Simulation summary

wurtzite AlN [P63mc], Ca on Al's site next to a vacancy of Al
functional: r2SCAN
remark: Ca_Al–v_Al(-4) may not be converged; Ca_Al–v_Al can rearrange into a lower defect
lowest energy found relative to the nearest pair (charge -4, 4.37 Å apart): 0.28 eV

ordered Ca0.25Sr0.75S [P4/mmm]
functional: r2SCAN
hole mass (harmonic mean over directions): 0.557 m_e
shear modulus (Hill average): 36.54 GPa
Young's modulus (Hill average): 89.48 GPa
elastic constant C11: 99.89 GPa
elastic constant C12: 42.26 GPa

intermetallic CaCuGa4 [Cmcm]
functional: r2SCAN
states at the Fermi level: 0.24 per eV per atom

KZnP (potassium zinc phosphide) [P63/mmc], vacancy-mediated K self-diffusion, ion charge: 1, path: the easiest
functional: r2SCAN on a learned potential's paths
migration barrier: 0.70 eV

Fe3Co4Ge2 (iron cobalt germanide) [P-3m1], (01-13) facet
functional: r2SCAN
work function: 4.7 eV

Zr3O (zirconium oxide) [R-3c], at 600 K
functional: r2SCAN
remark: metallic, and in good metals electrons carry most of the heat; by r2SCAN, their part is 13 W/(m K) at 300 K; the lattice part leaves out scattering by electrons, so may be too high
lattice thermal conductivity (a): 7.7 W/(m K)
lattice thermal conductivity (b): 7.7 W/(m K)
lattice thermal conductivity (c): 9.3 W/(m K)

Sc5Sn2Sb2 [Cmce]
functional: r2SCAN
formation energy: -0.9 eV/atom

YTiP (yttrium titanium phosphide) [P4/nmm]
functional: r2SCAN
magnetisation: 0.11 T
spin polarisation at Fermi level: -4 %